Simulation summary

Q: What does HSE06 give for interfacial Te_Si in the abrupt model of SiO₂ on Si(111) (1.95 x 10^14 cm^-2) (remark: another sort of site lies lower; energies inside the oxide are probably several eV too high; a lone dopant may differ; an idealized interface; this method failed its lab check)?
A: The E(Si site, interior of Si) − E(main interface site) is 0.50 eV, the E(Si site, 2nd atomic layer of Si) − E(main interface site) is 0.13 eV, the substitutional impurity energy in the first atomic plane of silicon, referenced to the principal interfacial site is 0.00 eV, the substitutional site energy on the O site at the interface, relative to the main interface site is -1.41 eV and the E(Si site, bulk SiO₂) − E(main interface site) is 5.69 eV.